Calculated properties

crystal  symmetry  system  theory  remark  result
tetragonal Ag2GaBO4  I-4  Si(Ga) defect  DD-RSH-CAM  -  ε(+1/0) − Ev 3.17 eV; Ec − ε(+1/0) 0.04 eV
rhombohedral Al6Ge5  R-3c  V(Ge) defect, site 18e at 0.35 0 0.25  DD-RSH-CAM  -  ε(0/−1) − Ev 0.29 eV; Ec − ε(0/−1) 0.32 eV; ε(−1/−2) − Ev 0.36 eV; Ec − ε(−1/−2) 0.25 eV; ε(−2/−3) − Ev 0.56 eV; Ec − ε(−2/−3) 0.06 eV
Sb2S6O21  P-1  O vacancy, site 2i at 0.38 0.09 0.09  r2SCAN+rVV10 with HSE06 band edges  further charges may be stable  ε(+2/0) − Ev 1.78 eV; Ec − ε(+2/0) 4.20 eV
orthorhombic Mg8B5N10I  Imma  Li(Mg) defect, site 8i at 0.2 0.25 0.03  r2SCAN with HSE06 band edges  further charges may be stable  ε(0/−1) − Ev 1.14 eV; Ec − ε(0/−1) 2.79 eV
trigonal BaAg2S2  P-3m1  S(i) defect  HSE06 hybrid DFT  -  ε(+1/0) − Ev 0.21 eV; Ec − ε(+1/0) 1.75 eV; ε(0/−2) − Ev 1.81 eV; Ec − ε(0/−2) 0.15 eV
hexagonal La2O3  P-3m1  Hf on La's site next to Si on La's site  r2SCAN meta-GGA  the host may rearrange around Hf_La–Si_La(0); Hf_La–Si_La(-2) has rearranged away from the named sites; the host may rearrange around Hf_La–Si_La(-2)  ε(0/−2) − Ev 4.06 eV
orthorhombic Cd2BeO3  Cmc21  F(O) defect, site 8b at 0.14 0.19 0.55  r2SCAN with HSE06 band edges  further charges may be stable  ε(+1/0) − Ev 2.12 eV; Ec − ε(+1/0) 0.03 eV
amorphous Ta2O5  -  Sn on Ta's site, mean over sites  HSE06 hybrid DFT  this method failed its lab check; a learned potential made the glass  ε(−1/−3) − Ev 3.98 eV; Ec − ε(−1/−3) 0.90 eV
orthorhombic Ca2MgAs2  Cmc21  Al(Mg) defect  HSE06 hybrid DFT  -  ε(+1/0) − Ev 1.87 eV; Ec − ε(+1/0) 0.02 eV
rhombohedral Ba7Zr(BO3)6  R-3  V(O) defect, site 18f at 0.04 0.87 0.17  HSE06 hybrid DFT  -  ε(−1/−2) − Ev 5.68 eV
K2ZrGe2O7  C2/c  Zr on K's site  r2SCAN with HSE06 band edges  -  ε(+3/+1) − Ev 2.71 eV; Ec − ε(+3/+1) 3.23 eV; ε(+1/−3) − Ev 4.55 eV; Ec − ε(+1/−3) 1.39 eV
monoclinic V2O3(SeO3)2  P21/c  Vac(V) defect, site 4e at 0.39 0.13 0.63  r2SCAN+rVV10 with HSE06 band edges  -  ε(+3/+2) − Ev 0.64 eV; Ec − ε(+3/+2) 2.67 eV; ε(+2/+1) − Ev 1.45 eV; Ec − ε(+2/+1) 1.85 eV; ε(+1/−1) − Ev 1.68 eV; Ec − ε(+1/−1) 1.62 eV